Calculated properties

Q: What does r2SCAN with spin-orbit coupling give for chalcopyrite copper aluminum ditelluride?
A: The energy separation between the valence-band maximum and the split-off band in r2SCAN is 0.487 eV, the spin splitting at the top of the valence band with the r2SCAN meta-GGA is 2 meV, the r2SCAN Rashba coefficient α_R at the valence band maximum is 0.14 eV Å, the single-axis spin fraction at the valence band edge in r²SCAN is 50 % and the overall single-axis fraction of the VBM spin texture (r2SCAN) is 50 %.